DFT results

crystal  space group  theory  result
Ba₃Nb₂S₉  P2₁/c  r²SCAN+rVV10 shifted to the HSE06 gap  calculated onset above band gap 0.13 eV; onset of direct absorption at 10 per μm 2.58 eV; direct absorption at 589 nm 0.00 per μm; efficiency of an ideal solar cell 0.5 μm thick by direct absorption 14.8 %
Os₂OBr₈  C2/m  r²SCAN+rVV10 shifted to the HSE06 gap  calculated onset above band gap 0.14 eV; onset of direct absorption at 10 per μm 1.42 eV; direct absorption at 589 nm 36 per μm; efficiency of an ideal solar cell 0.5 μm thick by direct absorption 28.1 %
Ni2Fe3V(PO4)6  R3  r²SCAN+U shifted to the HSE06 gap  calculated onset above band gap 0.13 eV; onset of direct absorption at 10 per μm 2.88 eV; direct absorption at 589 nm 0.00 per μm; efficiency of an ideal solar cell 0.5 μm thick by direct absorption 8.5 %
Cd₂NiPaO₆  C2/m  r²SCAN+U shifted to the HSE06 gap  calculated onset above band gap 0.20 eV; onset of direct absorption at 10 per μm 3.18 eV; direct absorption at 589 nm 0.00 per μm; efficiency of an ideal solar cell 0.5 μm thick by direct absorption 13.3 %
AgIrF₅  C2/c  r²SCAN shifted to the HSE06 gap  calculated onset above band gap 0.05 eV; onset of direct absorption at 10 per μm 2.18 eV; efficiency of an ideal solar cell 0.5 μm thick by direct absorption 22.1 %
FrCuO  Cmcm  r²SCAN+rVV10 shifted to the HSE06 gap  calculated onset above band gap 0.02 eV
V₅Sb(PO₄)₆  P1  r²SCAN+U shifted to the HSE06 gap  calculated onset above band gap 0.01 eV; onset of direct absorption at 10 per μm 1.49 eV; direct absorption at 589 nm 0.13 per μm; efficiency of an ideal solar cell 0.5 μm thick by direct absorption 14.9 %
Tl₃SbS₃  R3m  r²SCAN+rVV10 shifted to the HSE06 gap  calculated onset above band gap 0.06 eV; onset of direct absorption at 10 per μm 2.42 eV; direct absorption at 589 nm 5.1 per μm; efficiency of an ideal solar cell 0.5 μm thick by direct absorption 22.7 %
Sr₂CeS₄  Pbam  r²SCAN+rVV10 shifted to the HSE06 gap  calculated onset above band gap 0.20 eV; onset of direct absorption at 10 per μm 2.90 eV; direct absorption at 589 nm 0.00 per μm; efficiency of an ideal solar cell 0.5 μm thick by direct absorption 12.0 %
RbPuO(PO₄)  C2/c  r²SCAN shifted to the HSE06 gap  calculated onset above band gap 0.42 eV; onset of direct absorption at 10 per μm 3.19 eV; direct absorption at 589 nm 0.00 per μm; efficiency of an ideal solar cell 0.5 μm thick by direct absorption 3.5 %
Cs3AcU2Te6  C2/m  r²SCAN+rVV10 shifted to the HSE06 gap  calculated onset above band gap 0.00 eV; onset of direct absorption at 10 per μm 3.48 eV; direct absorption at 589 nm 4.1 per μm; efficiency of an ideal solar cell 0.5 μm thick by direct absorption 32.1 %
Ba2ZnAs2  Cmc21  r²SCAN+rVV10 shifted to the HSE06 gap  calculated onset above band gap 0.59 eV; onset of direct absorption at 10 per μm 1.84 eV; direct absorption at 589 nm 15 per μm; efficiency of an ideal solar cell 0.5 μm thick by direct absorption 15.2 %
AgNi2F6  P42/mnm  r²SCAN+U shifted to the HSE06 gap  calculated onset above band gap 0.83 eV; onset of direct absorption at 10 per μm 3.21 eV; direct absorption at 589 nm 0.019 per μm; efficiency of an ideal solar cell 0.5 μm thick by direct absorption 7.6 %
LaGeSe₃  P2₁/c  r²SCAN+rVV10 shifted to the HSE06 gap  calculated onset above band gap 0.33 eV; onset of direct absorption at 10 per μm 2.97 eV; direct absorption at 589 nm 0.00 per μm; efficiency of an ideal solar cell 0.5 μm thick by direct absorption 9.3 %
LiCeTe₂  R-3m  r²SCAN+rVV10 shifted to the HSE06 gap  calculated onset above band gap 0.57 eV; onset of direct absorption at 10 per μm 3.39 eV; direct absorption at 589 nm 0.097 per μm; efficiency of an ideal solar cell 0.5 μm thick by direct absorption 8.9 %
Ge4SeS3  P-1  r²SCAN+rVV10 shifted to the HSE06 gap  calculated onset above band gap 0.44 eV; onset of direct absorption at 10 per μm 2.39 eV; direct absorption at 589 nm 1.1 per μm; efficiency of an ideal solar cell 0.5 μm thick by direct absorption 20.6 %
SrYScTe4  P2/m  r²SCAN+rVV10 shifted to the HSE06 gap  calculated onset above band gap 0.98 eV; onset of direct absorption at 10 per μm 2.27 eV; direct absorption at 589 nm 4.0 per μm; efficiency of an ideal solar cell 0.5 μm thick by direct absorption 12.0 %
RbZnPuTe₃  Cmcm  r²SCAN+rVV10 shifted to the HSE06 gap  calculated onset above band gap 0.37 eV; onset of direct absorption at 10 per μm 2.20 eV; direct absorption at 589 nm 2.0 per μm; efficiency of an ideal solar cell 0.5 μm thick by direct absorption 18.6 %
La₂ZrS₅  Pnma  r²SCAN shifted to the HSE06 gap  calculated onset above band gap 0.50 eV; onset of direct absorption at 10 per μm 2.98 eV; direct absorption at 589 nm 0.039 per μm; efficiency of an ideal solar cell 0.5 μm thick by direct absorption 12.0 %
Sr₅O₄  I4/m  r²SCAN shifted to the HSE06 gap  calculated onset above band gap 0.90 eV; onset of direct absorption at 10 per μm 1.54 eV; efficiency of an ideal solar cell 0.5 μm thick by direct absorption 7.7 %
GaCr₃Se₅  C2/m  r²SCAN shifted to the HSE06 gap  calculated onset above band gap 0.42 eV; onset of direct absorption at 10 per μm 1.66 eV; direct absorption at 589 nm 28 per μm; efficiency of an ideal solar cell 0.5 μm thick by direct absorption 16.9 %
CsTl₂PbBr₅  Immm  r²SCAN shifted to the HSE06 gap + SOC  calculated onset above band gap 0.00 eV; onset of direct absorption at 10 per μm 2.76 eV; direct absorption at 589 nm 0.00 per μm; efficiency of an ideal solar cell 0.5 μm thick by direct absorption 15.2 %
Li₂CaNpTe₄  P2/m  r²SCAN+rVV10 shifted to the HSE06 gap  calculated onset above band gap 0.30 eV; onset of direct absorption at 10 per μm 1.71 eV; direct absorption at 589 nm 16 per μm; efficiency of an ideal solar cell 0.5 μm thick by direct absorption 24.4 %
Cs₃BiU₂S₉  P-3m1  r²SCAN+rVV10 shifted to the HSE06 gap  calculated onset above band gap 0.02 eV; onset of direct absorption at 10 per μm 1.36 eV; direct absorption at 589 nm 19 per μm; efficiency of an ideal solar cell 0.5 μm thick by direct absorption 32.5 %